Task: estimate the CHGNet 0.3.0 (machine-learned potential) result for Zr₄WC₅ in R-3m.
Answer: unit-cell volume (hexagonal axes, 30 atoms) 376.1 Å³ and volume per atom 12.54 Å³

Q: What does PBE give for CdSnSeTe in Ima2?
A: The cell volume V (Z = 4) is 471.7 Å³.

Q: What does PBE give for copper (Cu)?
A: The cell volume V (4 atoms) is 47.72 Å³.

Task: estimate the r2SCAN+rVV10 result for ZnInNS in Pmn2₁.
Answer: cell volume 137.9 Å³, number of atoms in the cell 8 and volume per atom 17.24 Å³

Q: What does r²SCAN give for Cd4HgTe5 in R3m?
A: The conventional cell volume (hexagonal axes, 30 atoms) is 1059 Å³.

Q: What does PBE give for gallium mononitride (GaN)?
A: The volume of the conventional unit cell (Z = 2) is 47.16 Å³ and the volume per atom is 11.79 Å³.

Q: What does r²SCAN give for LiCo₃Rh₄ in P4/mmm?
A: The unit cell volume (8 atoms) is 102.0 Å³.

Q: What does PBEsol give for NbW3CN3 in P3m1?
A: The unit cell volume (8 atoms) is 82.33 Å³.

Q: What does r2SCAN+D3(BJ) give for stannite Cu₂CdSiTe₄?
A: The unit cell volume is 438.4 Å³ and the number of atoms in the cell is 16.

Task: estimate the r²SCAN result for CaCuSb in F-43m.
Answer: volume of the unit cell (Z = 4) 274.8 Å³ and volume per atom 22.90 Å³

Task: estimate the PBEsol result for Sn₂FeTaO₆ in P4/mmm.
Answer: conventional cell volume (Z = 1) 122.6 Å³

Q: What does HISS give for MoTi₃CN in Amm2?
A: The volume of the conventional unit cell (Z = 2) is 146.3 Å³.

Q: What does r2SCAN+D3(BJ) give for C₈H₄As₂ in P2₁/c?
A: The volume of the unit cell is 413.3 Å³ and the number of atoms in the cell is 28.

Task: estimate the r²SCAN result for quaternary Heusler MnFeNiGa in F-43m.
Answer: volume of the unit cell 194.7 Å³ and number of formula units Z 4

Q: What does PBEsol give for NaLi2N in I-4m2?
A: The conventional cell volume (Z = 2) is 111.7 Å³ and the volume per atom is 13.97 Å³.

Task: estimate the r²SCAN result for Rb₂PtO₂ in Immm.
Answer: unit cell volume (10 atoms) 181.8 Å³

Task: estimate the rev-vdW-DF2 result for ZrSiO4 in Cmmm.
Answer: volume of the conventional unit cell (12 atoms) 125.8 Å³

Q: What does PBEsol give for Pt₃Cu in Pmmm?
A: The unit cell volume is 57.15 Å³ and the number of formula units Z is 1.

Q: What does rigid-ion Morse (force field) give for baddeleyite (zirconium oxide)?
A: The unit cell volume is 141.6 Å³, the number of formula units Z is 4 and the volume per atom is 11.80 Å³.

Q: What does r2SCAN+rVV10 give for Pb₂CdO₂I₂ in C2/m?
A: The cell volume V is 355.6 Å³, the number of atoms in the cell is 14 and the volume per atom is 25.40 Å³.

Q: What does PBE+D3(BJ) give for ordered Al₀.₅Ga₀.₅Sb in P-4m2?
A: The cell volume V is 116.0 Å³ and the number of atoms in the cell is 4.

Q: What does r²SCAN give for CaEr4Sn4Te11 in C2/m?
A: The unit-cell volume is 1340 Å³ and the number of atoms in the cell is 40.

Q: What does r²SCAN give for Re₇Os₂B₃ in P-6m2?
A: The unit-cell volume is 150.2 Å³ and the number of atoms in the cell is 12.

Q: What does PET-OMat-S (machine-learned potential) give for WInO4 in P21/c?
A: The unit-cell volume is 152.0 Å³, the number of formula units Z is 2 and the volume per atom is 12.67 Å³.

Q: What does PBE+D4 give for KNaBr₃ in R-3c?
A: The cell volume (hexagonal axes, 30 atoms) is 968.8 Å³.

Q: What does PET-MAD-S 1.6 (machine-learned potential) give for ordered Si₀.₅Sn₀.₅ in Iba2?
A: The cell volume V (16 atoms) is 395.6 Å³ and the volume per atom is 24.73 Å³.

Task: estimate the r2SCAN+rVV10 result for SrAuAs in P-6m2.
Answer: volume of the conventional unit cell (9 atoms) 219.3 Å³

Task: estimate the r²SCAN result for paraelectric hexagonal yttrium manganate.
Answer: unit cell volume (10 atoms) 124.2 Å³ and volume per atom 12.42 Å³

Q: What does r²SCAN give for Nb2FeAl3 in P63/mmc?
A: The unit-cell volume (12 atoms) is 181.2 Å³ and the volume per atom is 15.10 Å³.

Task: estimate the PBEsol result for HfTa₂C₃ in Immm.
Answer: unit cell volume 135.8 Å³, number of atoms in the cell 12 and volume per atom 11.32 Å³

Task: estimate the r2SCAN+D3(BJ) result for C₄H₉PO₄S in Pc.
Answer: cell volume (Z = 2) 404.4 Å³ and volume per atom 10.64 Å³

Q: What does PBEsol give for La₄C₂Cl₅ in Immm?
A: The conventional cell volume (22 atoms) is 528.2 Å³ and the volume per atom is 24.01 Å³.